DFT results

Within r2SCAN, Li2 Ti1 in No. 191 is found to have a formation energy from the elements of 0.4 eV per atom. Within PBEsol, TaZr2SiC4 in P3m1 (at 4.5 GPa) is found to have a cell volume per atom of 14 Å³/atom. Within r2SCAN+rVV10, Al1 Ga1 S3 in No. 11 is found to have an occupation n_4s per Ga atom of 0.9, a DOS-weighted average of E − E_VBM over occupied Ga 4s states of -7.77 eV, an occupation n_4p per Ga atom of 1.7, an occupation n_3p per Al atom of 1.6, an occupation n_3p per S atom of 4.7 and a DOS-weighted average of E − E_VBM over occupied S 3p states of -2.87 eV. Al1 Cu3 in No. 194 was studied in r2SCAN, where its Tc using a Morel–Anderson pseudopotential μ* of 0.10 equals 0.00 K and its Tc using a Morel–Anderson pseudopotential μ* of 0.16 equals 0.00 K. As4 Mn1 Pd3 Sr2 in No. 115 was studied in r2SCAN, where its bulk elastic modulus equals 86 GPa. Within r2SCAN+rVV10, La1 P1 Te1 in No. 62 is found to have a formation energy from the elements of -1.5 eV per atom. Within r2SCAN, a dilute Te solute in TiW3 in Fm-3m (remark: it replaces W) is found to have a dissolution enthalpy under solute-saturated conditions of 2.53 eV and a volume difference relative to the pure host of 4.8 Å³ per solute atom. Within r2SCAN, the 193Ir Mössbauer effect in Ir2 Ni1 V1 in No. 123 is found to have an isomeric shift of iridium referred to Ir metal of 0.94 mm/s.